DFT results

Within DFT-r2SCAN, amorphous Si60H21N19 at 2.312 g/cm³ (remark: a learned potential made the glass) is found to have a static relative permittivity of 11.218.